DFT results

Crystal & Symmetry & Theory & Result \\
\hline
Y4GaZrS4 & I4/m & GGA-PBEsol & cell volume V 407.2 Å³; number of atoms in the cell 20 \\
Li3Ca9Nd3Mg34Zn9 & R3m & r²SCAN & cell volume V (hexagonal axes) 4115 Å³; number of atoms in the cell 174 \\
Ba2HfZrO6 & P4/mmm & LAK & cell volume V 150.7 Å³; number of formula units Z 1 \\
Pt15RuS16 & I-4 & r²SCAN & cell volume V (Z = 2) 1100 Å³ \\
Fe2Mn & P-3m1 & r²SCAN & cell volume V (3 atoms) 33.58 Å³ \\
CsCl-type CaHg & Pm-3m & r²SCAN & cell volume V 52.94 Å³; number of formula units Z 1 \\
NaNi2TeO6 & Ama2 & r2SCAN+rVV10 & cell volume V 506.8 Å³; number of formula units Z 4 \\
Ag5In & Pmm2 & GGA-PBEsol & cell volume V 210.5 Å³; number of atoms in the cell 12 \\
Pb3MgSe2S2 & I4/mmm & r²SCAN & cell volume V 419.2 Å³; number of atoms in the cell 16 \\
Sr2ZrSnO6 & P4/mmm & GGA-PBEsol & cell volume V (10 atoms) 137.6 Å³ \\
AuGe4 & P3121 & GGA-PBEsol & cell volume V (15 atoms) 289.0 Å³ \\
YRu2Si2 & Fmmm & GGA-PBEsol & cell volume V 325.1 Å³; number of formula units Z 4 \\